Crystal & Symmetry & System & measured & Theory & Result \\
\hline
Ca$_2$BaAs$_2$ & P$\bar{3}$m1 & - & - & DFT (r2SCAN) & 298.15 K entropy 193.65 J/(mol K) \\
ZnMgTi$_2$Sc$_4$N$_2$ & I4/mmm & - & - & PBEsol+DMFT & γ$_{el}$ 13.95 mJ/(mol K²) \\
SrPd2InGe & P4/nmm & - & - & DFT (r2SCAN) & ΔE$_{hull}$ 0.0 meV atom⁻¹; atomisation energy per atom 3.99 eV/atom; DOS at the Fermi level 0.53 per eV per atom; band value of the electronic specific heat coefficient 6.30 mJ/(mol K²); crystallographic density D$_x$ 7.61 g cm⁻³ \\
RuS$_2$ & Pnnm & - & RuS2 (pyrite type, Pa-3): heat capacity = 62.2 J/(mol K) (298 K) & r²SCAN, harmonic, at constant volume & r2SCAN harmonic phonon heat capacity at 298 K 62.4 J/(mol K) \\
Mn2FeB2 & P4/mbm & - & - & PBEsol+DMFT & γ$_{el}$ 62.60 mJ/(mol K²) \\
Zn$_4$MgO$_5$ & P3m1 & - & - & DFT (r2SCAN) & constant-volume heat capacity (Cv, 50 K) 34 J/(mol K); constant-volume heat capacity (Cv, 100 K) 83 J/(mol K); constant-volume heat capacity (Cv, 200 K) 156 J/(mol K); constant-volume heat capacity (Cv, 298 K) 195 J/(mol K); constant-volume heat capacity (Cv, 600 K) 233 J/(mol K); constant-volume heat capacity (Cv, 1000 K) 243 J/(mol K) \\
V$_2$N & Pnnm & - & - & PBEsol+DMFT & γ$_{el}$ 5.709 mJ/(mol K²) \\
Sn$_3$GaMg$_2$ & P4/mmm & - & - & DFT (r2SCAN) & ΔE$_{hull}$ 178 meV atom⁻¹; atomisation energy per atom 2.63 eV/atom; DOS at the Fermi level 0.43 per eV per atom; band value of the electronic specific heat coefficient 6.12 mJ/(mol K²); crystallographic density D$_x$ 5.61 g cm⁻³; formation enthalpy with spin-orbit coupling 0.044 eV/atom \\
KHC$_3$O$_2$ & P2$_1$/c & - & - & DFT (r2SCAN) & constant-volume heat capacity (Cv, 50 K) 24.5 J/(mol K); constant-volume heat capacity (Cv, 100 K) 49.0 J/(mol K); constant-volume heat capacity (Cv, 200 K) 74.9 J/(mol K); constant-volume heat capacity (Cv, 298 K) 93.8 J/(mol K); constant-volume heat capacity (Cv, 600 K) 130.2 J/(mol K); constant-volume heat capacity (Cv, 1000 K) 151.2 J/(mol K) \\
GaAlNiCoIr$_2$Hf$_2$ & I2$_1$2$_1$2$_1$ & - & - & PBEsol+DMFT & γ$_{el}$ 24.728 mJ/(mol K²) \\
V$_2$FeS$_6$ & C2/m & - & - & PBEsol+DMFT & γ$_{el}$ 8.892 mJ/(mol K²) \\
Zr$_2$La$_2$O$_7$ & C2/m & - & Zr2La2O7 (Fd-3m): linear thermal expansion coefficient = 9.1 10⁻⁶/K (293 to 1273 K) & DFT (r2SCAN) & lowest zone-center optical phonon frequency (negative if imaginary) 83.76 1/cm; mean linear thermal expansivity at room temperature 0.262 ppm/°C; thermodynamic Grüneisen parameter γ$_{th}$ at room temperature 0.037; C$_P$(T = 300 K) 221.6 J/(mol K); 298.15 K entropy 256.4 J/(mol K) \\
Ga$_2$InPd$_8$ & Immm & - & - & PBEsol+DMFT & γ$_{el}$ 7.59 mJ/(mol K²) \\
ScRu & Imma & - & ScRu (B2, Pm-3m): density = 7.4 g/cm³ & DFT (r2SCAN) & ΔE$_{hull}$ 97 meV atom⁻¹; atomisation energy per atom 5.62 eV/atom; DOS at the Fermi level 0.53 per eV per atom; band value of the electronic specific heat coefficient 2.48 mJ/(mol K²); crystallographic density D$_x$ 7.30 g cm⁻³ \\
MgCdHgS3 & Cm & - & - & DFT (r2SCAN) & lowest zone-center optical phonon frequency (negative if imaginary) 34.50 1/cm; mean linear thermal expansivity at room temperature 3.338 ppm/°C; thermodynamic Grüneisen parameter γ$_{th}$ at room temperature 0.390; C$_P$(T = 300 K) 137.16 J/(mol K); 298.15 K entropy 213.06 J/(mol K) \\
orthorhombic NiGe & Pnma & shear strain of +2.4% between the [100] and [001] directions & - & PBEsol+DMFT & γ$_{el}$ 1.452 mJ/(mol K²) \\